[r2SCAN+U+rVV10 shifted to the HSE06 gap] Mn2Ti2O5Br2 (I4/mmm): static refractive index n(0) = 2.14, ε_inf = 4.56, real refractive index (589 nm) = 2.23, long-wavelength birefringence = 0.066, optical anisotropy Δn (589 nm) = 0.079, Abbe's number = 16
[r²SCAN] ThFe4As12 (Im-3): theoretical VBM–CBM gap = 0.79 eV
[r²SCAN] Sc4Zn2In5 (P2/m): EFG tensor eigenvalue Vzz for Zn = -2.69 ×10²¹ V/m², ηQ(Zn) = 0.10, magnitude of e²qQ/h at the Zn site = 7.94 MHz, highest Zn NQR frequency = 2.38 MHz
[r2SCAN with HSE06 band edges] corundum-type In2S3, point defect Zr_In, Δμ at the growth limit of lowest defect ΔHf (remark: further charges may be stable): defect formation energy with EF halfway between the VBM and CBM = -0.57 eV
[HSE06 with spin–orbit coupling] HfTiSe4 (P2/m): Seebeck coefficient α at 300 K without doping = 236 μV/K, Seebeck coefficient α at 600 K without doping = 109 μV/K, Seebeck coefficient α at 900 K without doping = 67 μV/K
[r2SCAN+rVV10] Na2HoTmSe4 (P2/m): a-axis hole effective mass = 0.51 m_0, b-axis hole effective mass = 0.51 m_0, effective hole mass along the ab-plane normal = 3.1 m_0
[r²SCAN] Ag2Ga3Al4 (C2/m): distance between the nearest gallium and aluminum atoms = 2.78 Å, distance between the nearest silver and aluminum atoms = 2.82 Å
[r²SCAN] ScIr2 (P63/mmc): EFG tensor eigenvalue Vzz for Sc = -0.07 ×10²¹ V/m², ηQ(Sc) = 0.00, magnitude of e²qQ/h at the Sc site = 0.372 MHz, highest Sc NQR frequency = 0.080 MHz
[r²SCAN] Y2AgCuO4 (P-6m2) (remark: signs depend on the cell's orientation): SHG coefficient d22 = 1.84 pm/V
[SCAN+rVV10] Ba3STe2 (I4/mmm) (remark: doubtful): conduction-band effective mass = 0.39 m_0
[r²SCAN] WCu (P-1): calculated density = 14.81 g/cm3, E_hull (compound itself excluded from the hull) = 48 meV per atom, atomisation energy per atom = 5.88 eV per atom, electronic density of states at the Fermi level N(EF) = 0.33 per eV per atom
[r²SCAN] BiNbO4 (C2/c): theoretical VBM–CBM gap = 2.94 eV [expt.: BiNbO4 (phase not stated): band gap 3.5 eV]
[GLLB-SC] CaPb2Te2Se (Immm): conduction-band effective mass = 0.23 m_0
[r2SCAN with HSE06 band edges] rhombohedral perovskite LaAlO3, point defect N_O (remark: further charges may be stable): ε(0/+1) − Ev = 1.41 eV, Ec − ε(0/+1) = 3.91 eV, ε(-1/0) − Ev = 2.04 eV, Ec − ε(-1/0) = 3.27 eV
[r²SCAN] YTaN2 (R-3m): bulk modulus B = 253 GPa
[r2SCAN+U] KCo(HCO2)3 (P6322): mean Bader atomic volume of potassium = 22.4 Å^3, mean Bader atomic volume of cobalt = 9.5 Å^3, mean Bader atomic volume of hydrogen = 5.9 Å^3, mean Bader atomic volume of carbon = 6.3 Å^3, mean Bader atomic volume of oxygen = 16.5 Å^3
[HSE06+BSE] Ba2LaTaO6 (C2/m), at 10 gigapascals: refractive index at 589 nm including excitonic effects = 2.191
[r²SCAN] Nb2RuB2 (P4/mnc): imaginary part of the dielectric constant due to interband transitions at 0.5 eV = 82, imaginary part of the dielectric constant due to interband transitions at 0.75 eV = 55, imaginary part of the dielectric constant due to interband transitions at 1 eV = 40, imaginary part of the dielectric constant due to interband transitions at 1.25 eV = 33, imaginary part of the dielectric constant due to interband transitions at 1.5 eV = 27, imaginary part of the dielectric constant due to interband transitions at 2 eV = 22
[r2SCAN+rVV10] a-Sb0.39Ge0.23Te0.23Se0.15 (remark: a learned potential made the glass): mass density (ρ) = 5.596 g/cm3, elastic modulus = 27.863 GPa, mean coordination = 2.987, bond length averaged over all bonds = 2.727 Å, energy of formation = 0.025 eV per atom
[HSE] EuGa2Sb2O7 (R32): theoretical min. direct gap = 1.43 eV
[HSE12] 4H-ZnS: theoretical VBM–CBM gap = 3.82 eV [expt.: band gap 3.85 eV (4H)]
[r²SCAN] Sr4Sn3O10 (I4/mmm): harmonic mean of the directional hole effective masses = 1.270 m_0
[r²SCAN] HfTi2Al4 (I4/mmm), Pb substituting for Al, 1 in 16: substitution energy = 1.10 eV
[r²SCAN] BaO3 (Aea2): O–O nearest-neighbor distance = 1.45 Å, distance between the nearest barium and oxygen atoms = 2.69 Å